Simulation summary

r2SCAN+rVV10 run on copper(I) bromide (100) on gallium arsenide (100), lattice match 2 finished: shortest interfacial contact distance = 2.28 Å
r2SCAN+rVV10 run on t-HfO2 (100) on trigonal germanium dioxide (10-11) finished: shortest interfacial contact distance = 1.75 Å, dipole-induced potential shift at the interface = -1.74 eV
r2SCAN+rVV10 run on copper indium telluride (001) on silver iodide (100), lattice match 2 finished: shortest interfacial contact distance = 2.72 Å
r2SCAN+rVV10 run on titanium digermanide (001) on Zr2N2S (0001) finished: shortest interfacial contact distance = 1.95 Å, dipole-induced potential shift at the interface = -0.20 eV
r2SCAN+rVV10 run on F-43m ZnS(111)A on R-3m La2GeI2(0001), fit 2 finished: shortest interfacial contact distance = 2.65 Å
r2SCAN+rVV10 run on vanadium monoboride (010) on t-HfO2 (100) finished: shortest interfacial contact distance = 1.91 Å, dipole-induced potential shift at the interface = 0.96 eV
r2SCAN+rVV10 run on PdCoO2 (01-15) on magnesium cyanamide (11-20) finished: shortest interfacial contact distance = 2.07 Å, dipole-induced potential shift at the interface = 0.66 eV
r2SCAN+rVV10 run on α-W (110) on LiTa3O8 (110) finished: shortest interfacial contact distance = 2.06 Å, dipole-induced potential shift at the interface = -0.640 eV
r2SCAN+rVV10 run on Fm-3m Pt(110) on P21/m Y2S3(10-1) finished: shortest interfacial contact distance = 2.30 Å, dipole-induced potential shift at the interface = 0.823 eV
r2SCAN+rVV10 run on TmMg (100) on strontium cyanamide (01-12) finished: shortest interfacial contact distance = 2.31 Å, dipole-induced potential shift at the interface = 1.77 eV
r2SCAN+rVV10 run on tantalum nitride (10-10) (P-62m) on boron (10-11) finished: shortest interfacial contact distance = 1.53 Å, dipole-induced potential shift at the interface = -0.88 eV
r2SCAN+rVV10 run on P41212 SiO2(001) on F-43m LiZnN(110), fit 3 finished: shortest interfacial contact distance = 1.71 Å
r2SCAN+rVV10 run on tetragonal molybdenum dioxide (001) on lithium chloride (100) finished: shortest interfacial contact distance = 1.90 Å, dipole-induced potential shift at the interface = 0.64 eV
r2SCAN+rVV10 run on P63/mcm Hf5Si3(10-10) on Pbca PdS2(001) finished: shortest interfacial contact distance = 2.27 Å, dipole-induced potential shift at the interface = -1.23 eV
r2SCAN+rVV10 run on P6222 NbSi2(0001) on Pnnm In4Se3(010) finished: shortest interfacial contact distance = 2.69 Å, dipole-induced potential shift at the interface = -0.114 eV
r2SCAN+rVV10 run on copper aluminum ditelluride (001) on gallium phosphide (100) finished: shortest interfacial contact distance = 2.23 Å